| Crystal | Space group | Method | Remark | Mean field temperature [K] | Curie Weiss temperature [K] | Magnon bandwidth [meV] |
|---|---|---|---|---|---|---|
| Ir2Cr | Pnma, orthorhombic | DFT-r2SCAN | The state that began with all its spins parallel has moments of quite other sizes, and lies 108 meV per spin above this order in r2SCAN, which is far less than in the model. So its spins don't follow the model, and none of these values can be relied on | 740 | -1090 | 309 |